DFT results

| Formula | Symmetry | Method | Result |
|---|---|---|---|
| Mg2Hf | I4/mmm | DFT (r2SCAN) | volume of the conventional unit cell (6 atoms) 130.4 Å³ |
| K$_2$Li$_4$PSb | Pmm2 | hybrid DFT (HSE06) | volume of the unit cell (8 atoms) 196.5 Å³; volume per atom 24.57 Å³ |
| LiNaO | Pnma | DFT-PBEsol | unit-cell volume 119.0 Å³; number of formula units Z 4 |
| Ni$_4$ScSi$_3$ | Amm2 | DFT (r2SCAN) | volume of the conventional unit cell 1995 Å³; number of formula units Z 20 |
| C$_5$H$_4$N$_2$O$_3$S$_2$ | P$\bar{1}$ | rVV10 | conventional cell volume 348.4 Å³; number of atoms in the cell 32 |
| CoFe$_2$Pt$_8$ | C2/m | EAM (force field) | unit cell volume (Z = 2) 304.0 Å³ |
| B2 AgLi | - | DFT-PBE | unit-cell volume 32.20 Å³; number of atoms in the cell 2 |
| Ca3CoRhO6 | R-3c | DFT (r2SCAN) | cell volume (hexagonal axes) 776.2 Å³; number of atoms in the cell 66; volume per atom 11.76 Å³ |